## orthorhombic SnBrI [Pnma]
vdW-DF2 results
shear modulus (Hill average): 4.61 GPa
Young's modulus (Hill average): 12.07 GPa
Poisson's ratio (Hill average): 0.307

## Na2LiBa3SbBi2 [Amm2]
MACE-MPA-0 (machine-learned potential) results
shear modulus (Hill average): 14.06 GPa
Young's modulus (Hill average): 34.96 GPa
highest zone-centre vibration of the computed cell: 231.1 cm⁻¹
energy of mixing from Na3Ba3SbBi2 and Li3Ba3SbBi2 in the P-62m structure: -1.855 meV/atom
Poisson's ratio (Hill average): 0.243
longitudinal speed of sound in a polycrystal: 2.835 km/s

## trigonal titanium hafnium molybdenum carbide (TiHf$_{3}$Mo$_{2}$C$_{3}$) [P3m1]
MACE-MPA-0 (machine-learned potential) results
shear modulus (Hill average): 53.84 GPa
Young's modulus (Hill average): 146.7 GPa
elastic constant C11: 330.4 GPa
elastic constant C12: 106.9 GPa
elastic constant C13: 98.90 GPa
elastic constant C33: 323.4 GPa

## Cd3HgS3Te [P3m1]
PET-OMAD-S (machine-learned potential) results
shear modulus (Hill average): 14.49 GPa
Young's modulus (Hill average): 39.83 GPa
elastic constant C11: 73.03 GPa
elastic constant C12: 47.31 GPa
elastic constant C13: 36.49 GPa
elastic constant C33: 91.44 GPa

## Pd3AgCu2 [P-3m1]
PET-OMAD-S (machine-learned potential) results
shear modulus (Hill average): 57.76 GPa
Young's modulus (Hill average): 155.1 GPa
elastic constant C11: 261.2 GPa
elastic constant C12: 122.4 GPa
elastic constant C13: 107.7 GPa
elastic constant C33: 277.3 GPa

## orthorhombic B$_{3}$AlNP$_{3}$ [Amm2]
GGA-PBEsol results
shear modulus (Hill average): 125.1 GPa
Young's modulus (Hill average): 298.6 GPa
Poisson's ratio (Hill average): 0.194
Vickers hardness (empirical estimate): 18.89 GPa
longitudinal speed of sound in a polycrystal: 10.55 km/s

## Cd2Hg2SSe2Te [C2]
GGA-PBEsol results
shear modulus (Hill average): 14.88 GPa
Young's modulus (Hill average): 40.65 GPa
highest zone-centre vibration of the computed cell: 263.6 cm⁻¹
energy of mixing from Cd4SSe2Te and Hg4SSe2Te in the I-42m structure: 3.782 meV/atom
Poisson's ratio (Hill average): 0.366
longitudinal speed of sound in a polycrystal: 3.225 km/s

## Cs2MgBr2Cl2 [I4/mmm]
MACE-MPA-0+D3(BJ) (machine-learned potential) results
shear modulus (Hill average): 8.66 GPa
Young's modulus (Hill average): 22.69 GPa
elastic constant C11: 37.02 GPa
elastic constant C12: 15.93 GPa
elastic constant C13: 10.21 GPa
elastic constant C33: 34.30 GPa